Calculated properties

Ga2Zn2Ag5 (No. 2); r2SCAN; C11: 129 GPa; C12: 69.9 GPa; C13: 83.5 GPa; C22: 144 GPa; C23: 83.0 GPa; C33: 91.9 GPa
IrO2(110) on top of GeSb2Te4(0001); r2SCAN+rVV10 (remark: this method failed a lab check: work of separation); work of separation W_sep: 0.886 J m-2
Y2B5 (No. 15); r2SCAN; color coordinate L*: 72; CIE a*: -3; colour coordinate b*: 2; colour coordinate C* (CIELAB): 3
AgTaO3 (silver tantalate) (No. 127), (1 0 0) surface plane, terminated by O over AgTaO, from the bulk band edges; HSE06; surface electron affinity (EA): 4.00 eV
InVP2O8 (No. 12); r2SCAN+U; average Bader volume of In: 11.5 Å^3; average Bader volume of V: 8.1 Å^3; average Bader volume of P: 2.8 Å^3; average Bader volume of O: 14.0 Å^3
Co2MnTaSb2 (No. 122), face: (1 1 0); the study of a magnetic slab (r2SCAN); m_surf − m_bulk for the most magnetic element: -0.04 Bohr magnetons
amorphous SiO2, interstitial Ti, mean over sites, Fermi level at the valence band's top, against ω-Ti; r2SCAN (remark: the same calculation in HSE06 failed its lab check; a learned potential made the glass); formation energy in charge state +2: -4.23 eV; formation energy in charge state +1: -1.10 eV; formation energy in charge state 0: 2.95 eV
Sr3Ba3Sb2N2 (No. 194), Sb_N defect; r2SCAN+rVV10 with HSE06 band edges (remark: further charges may be stable); E_ZPL (electron capture, initial charge +2): 0.97 eV; configuration-coordinate crossing-point barrier for electron capture by the +2 charge state: 0.00 eV
Bi2Si3O9 (P63/m); GW (G0W0@r2SCAN); calculated smallest direct gap: 6.15 eV; quasiparticle renormalization factor Z at the VBM: 0.79; QP weight at the CBM: 0.84; calculated energy gap including spin-orbit interaction: 5.83 eV; calculated smallest direct gap including spin–orbit coupling (SOC): 5.83 eV
GaTa4C2P (No. 187); r2SCAN; reflectance at 450 nm: 48 %; reflectance at 550 nm: 45 %; reflectance at 633 nm: 49 %; reflectance at 650 nm: 49 %
Rb4ClBr3 (Pm-3m); optB88-vdW; E_form: -2.10 eV/atom
AuSr8P5 (No. 82); r2SCAN+rVV10; mn* parallel to the (001) plane: 5.1 m_e; electron effective mass along [001]: 1.3 m_e
ordered WSe1.5Te0.5 (No. 160); r2SCAN+rVV10; atomic volume: 21.9 Å³/atom
CuMg4Sr (No. 51); r2SCAN; C11: 55.5 GPa; C12: 30.2 GPa; C13: 22.0 GPa; C22: 56.1 GPa; C23: 26.0 GPa; C33: 53.3 GPa
RuGdGe (No. 62); r2SCAN; plasma frequency ωp: 2.82 eV; rms electron group velocity at EF: 3.11 ×10⁵ m/s; ρ0λ product: 20.9 ×10⁻¹⁶ Ω m²; minimum plasma energy ħω_p: 1.84 eV; ħω_p (max): 3.34 eV; product of resistivity and electron mean free path along the most favourable axis: 15.0 ×10⁻¹⁶ Ω m²
Fe2La3O10 (No. 12); r2SCAN+U; Fe atomic magnetic moment μ(Fe): 2.55 Bohr magnetons
CaAgScF6 (P42nm); HSE06; calculated band gap: 5.14 eV
La2Ni2O5 (P42/m), at 300 K; r2SCAN+U; third-order anharmonic force in classically sampled thermal configurations as a percent of the harmonic force: 15; 4ph percentage of the scattering rate of heat-carrying modes: 3; coherences' conductivity κC as a percentage of total lattice thermal conductivity: 3
Im-3m Na(110) on Pm-3m PdCu3(110); r2SCAN+rVV10; work of separation W_sep: 1.63 J m-2; shortest film–substrate distance: 2.75 Å; Φ(Na) − Φ(PdCu3): -1.52 eV
C20H11ClN2O2 (No. 2); r2SCAN+rVV10; energy offset between the first and second valence bands: 0.16 eV
LuPO4(110) on tetragonal BaTiO3(100); r2SCAN+rVV10 with HSE06 band edges; valence band offset of LuPO4 with respect to BaTiO3: -1.23 eV; conduction band offset of LuPO4 with respect to BaTiO3: 3.78 eV
Ga4Rh4La3 (No. 217); r2SCAN; average Bader volume of La: 23.4 Å^3; average Bader volume of Rh: 21.1 Å^3; average Bader volume of Ga: 18.3 Å^3
CoTiO3 (cobalt(II) titanate) (No. 148), (10-11) surface plane, terminated by O over Co, from the bulk band edges; r2SCAN+U; surface electron affinity (EA): 3.44 eV
Ti3Ga2Sn (Immm); r2SCAN; mass density: 6.66 g/cm^3; decomposition energy ΔEd (compound minus competing phases): 80 meV per atom; cohesive energy: 4.26 eV/atom; density of states at the Fermi energy: 0.55 per eV per atom